First-principles data

At the DFT (r2SCAN) level, Ta₃N₅ (Cmcm) shows a Fröhlich-model mass m* of valence-band holes of 0.60 m0 and an electron Fröhlich mass of 0.63 m0.